Calculated properties

With PBEsol, we obtain for orthorhombic Ga2AlAsSb2 (F222) a unit cell volume of 513.8 Å³ and a number of atoms in the cell of 24.
With HSE06, we obtain for tetragonal CaHF (P4/nmm) a unit cell volume (Z = 2) of 81.41 Å³ and a volume per atom of 13.57 Å³.
With HSE06, we obtain for Mg4Pt3AuGa2 (C2) a unit cell volume of 356.6 Å³ and a number of atoms in the cell of 20.
With r2SCAN, we obtain for Cr2IrN (P-6m2) a unit cell volume of 44.76 Å³ and a number of atoms in the cell of 4.
With PBEsol, we obtain for PtAu (Pm-3m) a unit cell volume (Z = 1) of 32.02 Å³ and a volume per atom of 16.01 Å³.
With r2SCAN, we obtain for monoclinic TaNb2P3 (Cm) a unit cell volume (12 atoms) of 191.1 Å³.
With r2SCAN+rVV10, we obtain for monoclinic MgGaAlSiN4 (Pc) a unit cell volume of 171.0 Å³ and a number of atoms in the cell of 16.
With r2SCAN, we obtain for Li3AgCl4 (R3m) a unit cell volume (hexagonal axes) of 524.6 Å³, a number of formula units Z of 3 and a volume per atom of 21.86 Å³.
With HSE06, we obtain for rhombohedral HgIn4As4Se (R3m) a unit cell volume (hexagonal axes) of 860.7 Å³ and a number of formula units Z of 3.
Calculations on tetragonal PbHfN2 (P4/nmm) with PET-OMat-S (machine-learned potential) yield a unit cell volume of 131.4 Å³ and a number of formula units Z of 2.
With r2SCAN+rVV10, we obtain for trigonal MnPtAsO6 (P-31c) a unit cell volume (Z = 2) of 181.6 Å³ and a volume per atom of 10.09 Å³.
With SevenNet-l3i5 (machine-learned potential), we obtain for Nb3Mn5Co3Zn (P3m1) a unit cell volume (12 atoms) of 155.4 Å³ and a volume per atom of 12.95 Å³.
With r2SCAN, we obtain for hexagonal Cu4CdSn (P-6m2) a unit cell volume (6 atoms) of 88.86 Å³.
Calculations on monoclinic MgCdIn2 (C2/m) with r2SCAN yield a unit cell volume of 373.0 Å³ and a number of formula units Z of 4.
Calculations on hexagonal YbAl3 (P63/mmc) with r2SCAN yield a unit cell volume of 149.5 Å³ and a number of formula units Z of 2.
Calculations on SbCl5 (P63/mmc) with MACE-MPA-0+D3(BJ) (machine-learned potential) yield a unit cell volume (Z = 2) of 369.4 Å³ and a volume per atom of 30.78 Å³.
With r2SCAN, we obtain for rhombohedral Zr2Se3 (R-3) a unit cell volume (hexagonal axes) of 711.9 Å³, a number of atoms in the cell of 30 and a volume per atom of 23.73 Å³.
Calculations on orthorhombic RbScCr2O8 (Pnma) with r2SCAN yield a unit cell volume of 739.7 Å³, a number of atoms in the cell of 48 and a volume per atom of 15.41 Å³.
With PBEsol, we obtain for tetragonal YRu2Zn2C (P4/mmm) a unit cell volume (6 atoms) of 88.12 Å³.
With LDA, we obtain for TiRe3S4Te4 (R3m) a unit cell volume (hexagonal axes, Z = 3) of 753.0 Å³ and a volume per atom of 20.92 Å³.
With PET-OMAD-S (machine-learned potential), we obtain for tetragonal Ag2AlBTe4 (I-4) a unit cell volume (16 atoms) of 429.2 Å³.
With WC, we obtain for Cu3Au-type PtNi3 a unit cell volume (Z = 1) of 47.09 Å³.
Calculations on orthorhombic HfTi3N2 (Pmn21) with PBEsol yield a unit cell volume (12 atoms) of 153.5 Å³.
With BEEF-vdW, we obtain for L12 Pt3Ga a unit cell volume of 62.30 Å³ and a number of formula units Z of 1.
Calculations on tetragonal SrZrO3 (P4/mbm) with vdW-DF-C09 yield a unit cell volume (Z = 2) of 138.6 Å³.
With r2SCAN, we obtain for tetragonal MnFeHfGe2 (I-4m2) (remark: doubtful) a unit cell volume of 154.5 Å³ and a number of formula units Z of 2.
With PBE, we obtain for orthorhombic LuV4Sn2 (Pnnm) a unit cell volume of 263.1 Å³ and a number of atoms in the cell of 14.
With r2SCAN, we obtain for GdRhC6 (R-3m) a unit cell volume (hexagonal axes) of 559.7 Å³ and a number of atoms in the cell of 48.
With PBEsol, we obtain for orthorhombic Ga3AlAs3Sb (Amm2) a unit cell volume of 386.6 Å³ and a number of atoms in the cell of 16.
Calculations on rhombohedral AsAlNSb (R3m) with vdW-DF2 yield a unit cell volume (hexagonal axes, 12 atoms) of 284.7 Å³.
With PBEsol, we obtain for TaNiGa (P-62m) a unit cell volume (Z = 3) of 125.1 Å³.
Calculations on tetragonal ScAg2GaS4 (I-4) with HSE06 yield a unit cell volume of 370.0 Å³, a number of atoms in the cell of 16 and a volume per atom of 23.13 Å³.